{"compound": "rhombohedral AuAlNI", "space_group": "R3m", "method": "rev-vdW-DF2", "volume of the unit cell (hexagonal axes) [Å³]": 246.1, "number of atoms in the cell": 12}
{"compound": "PtAg3", "space_group": "Cmmm", "method": "PET-OMat-S (machine-learned potential)", "volume of the unit cell [Å³]": 137.1, "number of atoms in the cell": 8}
{"compound": "beta-tridymite SiO2", "method": "DFT-PBEsol", "volume of the unit cell [Å³]": 205.0, "number of formula units Z": 4}
{"compound": "monoclinic Lu2AlGaC2", "space_group": "Pm", "method": "DFT (r2SCAN)", "volume of the unit cell [Å³]": 90.74, "number of atoms in the cell": 6, "volume per atom [Å³]": 15.12}
{"compound": "monoclinic NiSnSb2S6", "space_group": "P21", "method": "r²SCAN+rVV10", "volume of the unit cell [Å³]": 859.6, "number of formula units Z": 4}
{"compound": "monoclinic Ni5Sb", "space_group": "C2/m", "method": "DFT (r2SCAN)", "volume of the unit cell (12 atoms) [Å³]": 142.3}
{"compound": "ThCr2Si2-type ScCo2Si2", "method": "DFT (LDA)", "volume of the unit cell (Z = 2) [Å³]": 128.9}
{"compound": "Li3MgPt4Zn4", "space_group": "Cm", "method": "hybrid DFT (HSE06)", "volume of the unit cell (Z = 2) [Å³]": 338.5}
{"compound": "orthorhombic SrZn5", "space_group": "Cmcm", "method": "DFT (r2SCAN)", "volume of the unit cell [Å³]": 448.8, "number of atoms in the cell": 24}
{"compound": "orthorhombic Ga3AsSb2", "space_group": "F222", "method": "DFT-PBEsol", "volume of the unit cell [Å³]": 512.8, "number of atoms in the cell": 24, "volume per atom [Å³]": 21.36}
{"compound": "monoclinic AgBiSn2S4", "space_group": "P2/m", "method": "DFT (r2SCAN)", "volume of the unit cell (8 atoms) [Å³]": 186.7}
{"compound": "orthorhombic Cr3BO6", "space_group": "Pnma", "method": "r²SCAN+U", "volume of the unit cell [Å³]": 368.0, "number of atoms in the cell": 40}
{"compound": "YC", "space_group": "C2/m", "method": "SevenNet-l3i5 (machine-learned potential)", "volume of the unit cell (Z = 8) [Å³]": 295.9}
{"compound": "Zr4CN3", "space_group": "R-3m", "method": "DFT (LDA)", "volume of the unit cell (hexagonal axes) [Å³]": 283.1, "number of atoms in the cell": 24, "volume per atom [Å³]": 11.79}
{"compound": "orthorhombic Ru3Ga2Al", "space_group": "Cmmm", "method": "PET-OMat-S (machine-learned potential)", "volume of the unit cell [Å³]": 165.4, "number of atoms in the cell": 12, "volume per atom [Å³]": 13.78}
{"compound": "cubic Ti2MnBe", "space_group": "Fm-3m", "method": "DFT (r2SCAN)", "volume of the unit cell [Å³]": 206.7, "number of atoms in the cell": 16, "volume per atom [Å³]": 12.92}